Computed values

At the LDA level, Y3AgZn2 (P4/mmm) shows a conventional cell volume (Z = 1) of 127.3 Å³ and a volume per atom of 21.22 Å³. According to r²SCAN, LiLuTe2 (P-3m1) has a cell volume V (4 atoms) of 111.0 Å³ and a volume per atom of 27.74 Å³. According to vdW-DF2, K4Si23 clathrate has a volume of the conventional unit cell (Z = 2) of 1169 Å³. According to r²SCAN, Ta2Ni5Pd5 (Pmmm) has a volume of the unit cell (Z = 1) of 161.7 Å³. At the r2SCAN+rVV10 level, β-stannous tungstate shows a unit cell volume (Z = 4) of 377.5 Å³. According to PBEsol, Si (C2/m) has a unit cell volume of 333.4 Å³ and a number of atoms in the cell of 16. According to HSE06, Na2Zn2GeSn (P-6m2) has a cell volume V of 126.9 Å³, a number of formula units Z of 1 and a volume per atom of 21.16 Å³. According to PET-MAD-S 1.6 (machine-learned potential), double perovskite Ca2FeMoO6 has a unit cell volume (Z = 2) of 216.9 Å³ and a volume per atom of 10.84 Å³. At the r2SCAN+rVV10 level, B2 ScRu shows a volume of the unit cell of 32.24 Å³ and a number of formula units Z of 1. According to r2SCAN+rVV10, Nb3P4 (P21/c) has a unit cell volume of 446.0 Å³, a number of formula units Z of 4 and a volume per atom of 15.93 Å³. At the PBEsol level, lanthanum sesquiselenide (R-3c) shows a volume of the unit cell (hexagonal axes) of 969.5 Å³ and a number of atoms in the cell of 30. According to r²SCAN, Li2MgGeSe4 (I-42m) has a cell volume (Z = 2) of 384.3 Å³. According to r²SCAN, BaSrInTaO6 (I-4) has a volume of the unit cell of 278.0 Å³ and a number of formula units Z of 2. According to r2SCAN+rVV10, LiAu3S2 (Pccm) has a conventional cell volume (12 atoms) of 250.8 Å³ and a volume per atom of 20.90 Å³. According to SevenNet-0+D3(BJ) (machine-learned potential), Rb3Al2GaBi3H3 (R3) has a unit-cell volume (hexagonal axes) of 1029 Å³ and a number of atoms in the cell of 36. At the r²SCAN level, MgSi(BO3)2 (R-3) shows a cell volume (hexagonal axes) of 245.7 Å³, a number of formula units Z of 3 and a volume per atom of 8.190 Å³. At the r²SCAN level, CoVSe2 (P-4m2) shows a conventional cell volume (4 atoms) of 86.12 Å³. According to vdW-DF-cx, alpha-Ti (P63/mmc) has a volume of the conventional unit cell of 33.52 Å³, a number of atoms in the cell of 2 and a volume per atom of 16.76 Å³. At the rSCAN level, Mg3Sc4Al (P4/mmm) shows a cell volume (8 atoms) of 176.8 Å³. At the MACE-MPA-0 (machine-learned potential) level, Y2ZrSiO7 (Cm) shows a conventional cell volume (Z = 2) of 331.6 Å³ and a volume per atom of 15.07 Å³. At the HSE06 level, Ca3Hg2P4 (C2/m) shows a unit cell volume (Z = 2) of 401.1 Å³. According to PBEsol, Co3NiGeSi3 (R3) has a cell volume V (hexagonal axes, 24 atoms) of 264.1 Å³. According to PBEsol, Pd5ZnAs (P4/mmm) has a cell volume V of 105.3 Å³ and a number of formula units Z of 1. At the PBEsol level, GaAl2N3 (Immm) shows a unit cell volume of 104.2 Å³ and a number of formula units Z of 2.